First-principles data

orthorhombic Ni1 Pd2 Ta1 (Pmmn, no. 59) by DFT-r2SCAN -> resistivity times mean free path along worst axis 23.9 ×10⁻¹⁶ Ω m²
Sr2CaPt7Si2 (R-3m) by DFT-r2SCAN -> electrons per atom (filled shells, Pt 5d) 9.1, band centre from the Fermi level (filled shells, Pt 5d) -3.74 eV, electrons per atom (filled shells, Si 3p) 2.9, band centre from the Fermi level (filled shells, Si 3p) -5.24 eV
monoclinic ordered Sr1.5Ca1.5Ga2As4 (C2, no. 5) by r²SCAN+D3(BJ) -> hole mass (harmonic mean over directions) 0.261 m_e, energy of mixing from Ca3Ga2As4 and Sr3Ga2As4 in the C2/c structure 7.402 meV/atom
orthorhombic O5 Pr2 Ti1 (Pnma, no. 62), for T = 300 K by DFT-r2SCAN -> median speed (heat carriers along the worst direction) 2.6 km/s, median lifetime (heat carriers along the worst direction) 23 ps
La5Tl3 (I4/mcm) by DFT-r2SCAN -> volume 33.3 Å³ per atom
Ba2Pt6CuSi (R-3m) by DFT-r2SCAN -> resistivity times mean free path along worst axis 108 ×10⁻¹⁶ Ω m²
rhombohedral O3 Pd1 Zn1 (R-3, no. 148) by G0W0@r²SCAN, with spin-orbit coupling where it matters, at 300 K -> density-of-states mass of the electrons by G0W0 5.00 mₑ
rhombohedral Bi3 In1 S6 (R3m, no. 160), p-type carriers by r²SCAN with spin–orbit coupling (remark: The undoped crystal's own electrons and holes change the coefficient by 10 μV/K or more up to 10¹⁸ per cm³ at 600 K and up to 10¹⁹ at 900 K, and the second set's often at heavier doping and lower temperature too. Those values, of which some even have their sign reversed, hang on the gap, and on giving electrons and holes the same relaxation time. r2SCAN usually makes a gap too narrow. HSE06 gives these bands a gap of 0.81 eV) -> Seebeck coefficient at 900 K (doping 1e+19 per cm³) 345 μV/K, Seebeck coefficient at 900 K (doping 1e+20 per cm³) 287 μV/K, Seebeck coefficient at 900 K (doping 1e+21 per cm³) 156 μV/K
Fe2Pd4Au3 (C2/m) by DFT-r2SCAN (remark: metallic, and in good metals electrons carry most of the heat) -> bulk over shear modulus 4.33, longitudinal sound speed 4.03 km/s, transverse sound speed 1.69 km/s, mean sound speed 1.91 km/s, Debye temperature 229 K, minimum lattice thermal conductivity 0.67 W/(m K)
zinc-blende silicon carbide, N(C)-V(C) complex by DFT-HSE06 -> binding energy (positive if they attract) (N_C(+1) + v_C(+2) → N_C–v_C(+3)) -0.89 eV, binding energy (positive if they attract) (N_C(+1) + v_C(+1) → N_C–v_C(+2)) -0.36 eV, binding energy (positive if they attract) (N_C(+1) + v_C(0) → N_C–v_C(+1)) 0.15 eV, binding energy (positive if they attract) (N_C(+1) + v_C(0) + e⁻ → N_C–v_C(0)) 0.47 eV, binding energy (positive if they attract) (N_C(+1) + v_C(0) + 2 e⁻ → N_C–v_C(-1)) 0.54 eV
SrPdAu4 (Amm2) by DFT-PBEsol -> lattice constant a 4.515 Å, lattice constant b 5.545 Å, lattice constant c 9.646 Å, density 13.50 g/cm³, mean distance to the nearest neighbour 2.835 Å, mean distance from Sr to its 18 nearest neighbours 3.456 Å
AgZn4Ga (F-43m) by DFT-r2SCAN -> electrons per atom (filled shells, Ga 4p) 3.0, band centre from the Fermi level (filled shells, Ga 4p) -3.81 eV